{"formula": "C6H3I3", "sg": "C2/c", "xc": "HSE06+D3", "volume [Å³ per atom]": 20.2}
{"formula": "monoclinic Bi₃Ba₄SbO₁₂", "sg": "C2/m", "xc": "r2SCAN", "nearest neighbours (Sb–O) [Å]": 2.00, "nearest neighbours (Bi–O) [Å]": 2.12, "nearest neighbours (Ba–O) [Å]": 2.70}
{"formula": "orthorhombic PtPdRuNb", "sg": "Pmmm", "xc": "r2SCAN", "permittivity at 633 nm (ε1)": 1.3, "permittivity at 633 nm (ε2)": 44}
{"formula": "trigonal ReNa₃O₅", "sg": "P3₁21", "xc": "r2SCAN", "elastic constant (C11) [GPa]": 87.0, "elastic constant (C12) [GPa]": 35.4, "elastic constant (C13) [GPa]": 33.4, "elastic constant (C33) [GPa]": 76.1, "elastic constant (C44) [GPa]": 21.8, "elastic constant (C14) [GPa]": 4.1}
{"formula": "RuIrTe6", "sg": "P-1", "xc": "r2SCAN+rVV10", "states at the Fermi level [per eV per atom]": 0.44}
{"formula": "V2FePd5", "sg": "I4/mmm", "xc": "WC", "density of states within about 0.2 eV of the Fermi level [states/eV per atom]": 1.051, "spin polarisation near the Fermi level [%]": -18.44, "largest spin moment on one atom [μB]": 3.205}
{"formula": "tetragonal Al₉Ag₄Sr", "sg": "I4/mcm", "xc": "r2SCAN", "interband ε2 (0.5 eV)": 135, "interband ε2 (0.75 eV)": 85, "interband ε2 (1 eV)": 58, "interband ε2 (1.25 eV)": 44, "interband ε2 (1.5 eV)": 34, "interband ε2 (2 eV)": 25}
{"formula": "hexagonal antiperovskite BiBa₃N", "case": "at 300 kelvin", "xc": "r2SCAN+rVV10", "cubic forces at classical thermal displacements percent of harmonic": 17, "four phonon percent of heat carrying phonons scattering": 13, "tunnelling percent of conductivity": 8}
{"formula": "cubic Ni₂GdO₄", "sg": "Fd3̄m", "xc": "HSE06", "theoretical band gap [eV]": 0.00}
{"formula": "Ag2ZnSnTe3S", "sg": "Cm", "xc": "r2SCAN+rVV10", "mean phonon frequency (Ag) [cm-1]": 78, "mean phonon frequency (Zn) [cm-1]": 130, "mean phonon frequency (Sn) [cm-1]": 129, "mean phonon frequency (Te) [cm-1]": 108, "mean phonon frequency (S) [cm-1]": 243}
{"formula": "BaO", "sg": "P63/mmc", "xc": "r2SCAN+rVV10", "field gradient Vzz (Ba) [×10²¹ V/m²]": -1.10, "field gradient's asymmetry (Ba)": 0.00, "quadrupole coupling size (Ba) [MHz]": 6.27, "highest NQR line (Ba) [MHz]": 3.13, "field gradient Vzz (O) [×10²¹ V/m²]": -0.37, "field gradient's asymmetry (O)": 0.00}
{"formula": "tetragonal YbHAt", "sg": "P4/nmm", "xc": "r2SCAN+rVV10", "remark": "One compound that might be among its lowest competing phases, Yb6At13 (structure by analogy, space group P-1, with 38 atoms in its primitive cell), went uncalculated, so the energy above the hull may be too low", "energy above hull [meV/atom]": 0.0}
{"formula": "orthorhombic AuLaSrTe₂Se", "sg": "Cmcm", "xc": "r2SCAN+rVV10", "mean Bader charge (Sr) [e]": 1.51, "mean Bader charge (La) [e]": 1.76, "mean Bader charge (Au) [e]": -0.35, "mean Bader charge (Te) [e]": -0.96, "mean Bader charge (Se) [e]": -1.00}
{"formula": "tetragonal In₃CuPd₁₂", "sg": "P4/mmm", "case": "cadmium at the palladium position (Cd_Pd) (site 1 of 5), 1-in-24 replacement", "xc": "HSE06", "density of states within about 0.4 eV of the Fermi level [states/eV per atom]": 0.443}
{"formula": "triclinic C₁₇H₁₅N₇O", "sg": "P1̄", "xc": "r2SCAN+rVV10", "nearest neighbours (H–N) [Å]": 1.02, "nearest neighbours (C–H) [Å]": 1.08, "nearest neighbours (C–N) [Å]": 1.16, "nearest neighbours (C–O) [Å]": 1.23}
{"formula": "full-Heusler Rh₂MnTi", "xc": "r2SCAN", "log moment slope with log volume": 0.29, "hydrostatic bulk modulus [GPa]": 197}
{"formula": "monoclinic Ni₂PdCo₄", "sg": "Cm", "xc": "r2SCAN", "lattice constant a [Å]": 4.389, "lattice constant b [Å]": 2.532, "lattice constant c [Å]": 14.47, "density [g/cm³]": 9.540, "mean distance to the nearest neighbour [Å]": 2.471, "mean distance from Pd to its 12 nearest neighbours [Å]": 2.598}
{"formula": "cubic ordered Ga₀.₈₇₅Al₀.₁₂₅As", "sg": "F4̄3m", "case": "at 600 kelvin", "xc": "r2SCAN", "median free path (heat carriers) [nm]": 140, "median speed (heat carriers) [km/s]": 2.6, "median lifetime (heat carriers) [ps]": 46}
{"formula": "diamond-cubic germanium", "xc": "rVV10", "TO phonon at Γ [cm⁻¹]": 262, "LO phonon at Γ [cm⁻¹]": 262, "experiment": "zone-centre TO phonon 298 cm⁻¹ (diamond, 300 K, Raman phonon), zone-centre LO phonon 9 THz (cubic)"}
{"formula": "antimony(0001)/cubic zinc sulfide (111)A interface, coincidence cell 2", "xc": "r2SCAN+rVV10", "remark": "this method failed a lab check: work of separation", "work of separation [J/m²]": 0.332}
{"formula": "tetragonal Sn₂TaTi₅", "sg": "I4/mmm", "xc": "r2SCAN", "bulk modulus [GPa]": 128}
{"formula": "Ag2InAsS4", "sg": "I-4", "xc": "mTASK", "mean electron mass [electron masses]": 0.67}
{"formula": "cubic RhSbSe", "sg": "P2₁3", "xc": "r2SCAN shifted to the HSE06 gap", "refractive index at long wavelengths": 4.23, "electronic permittivity": 17.9, "refractive index at 589 nm": 6.12, "onset of direct absorption at 1 per μm [eV]": 1.53, "theoretical onset above band gap [eV]": 0.34, "onset of direct absorption at 10 per μm [eV]": 1.59}
{"formula": "tetragonal AuNi₂Ta", "sg": "I4̄m2", "xc": "r2SCAN", "elastic constant (C11) [GPa]": 263, "elastic constant (C12) [GPa]": 231, "elastic constant (C13) [GPa]": 182, "elastic constant (C33) [GPa]": 327, "elastic constant (C44) [GPa]": 96.8, "elastic constant (C66) [GPa]": 96.7}